Calculated properties

BiVO4 (C2, #5) by r2SCAN (remark: signs depend on the cell's orientation) => electro-optical coefficient r63 -0.35 pm/V, electro-optical coefficient r61 0.19 pm/V